compound; space group; method; result
TaTi₃Rh₄Cu₁₆ intermetallic; P4̄3m, #215; PET-OMat-S (machine-learned potential); "cell volume V 308.8 Å³; number of atoms in the cell 24"
NaAu₅Ga₃ intermetallic; C2, #5; r2SCAN meta-GGA; conventional cell volume (18 atoms) 385.9 Å³
CaBe2As2; P-3m1; PET-OMAD-S+D3(BJ) (machine-learned potential); "volume of the conventional unit cell 82.81 Å³; number of atoms in the cell 5"
YMg3N3; R-3; r2SCAN meta-GGA; "volume of the unit cell (hexagonal axes) 561.1 Å³; number of formula units Z 6; volume per atom 13.36 Å³"
MgAuGa intermetallic; F4̄3m, #216; SevenNet-l3i5 (machine-learned potential); conventional cell volume (12 atoms) 249.5 Å³
AsTe₅Ti₄; C2/m, #12; r2SCAN meta-GGA; unit cell volume (Z = 2) 487.6 Å³
SrNi₃Si₂ (strontium nickel silicide); P6/mmm, #191; r2SCAN meta-GGA; "unit-cell volume 88.33 Å³; number of formula units Z 1"
Mg₄Ir₇As₆ (magnesium iridium arsenide); Im3̄m, #229; r2SCAN meta-GGA; "cell volume V (Z = 2) 534.5 Å³; volume per atom 15.72 Å³"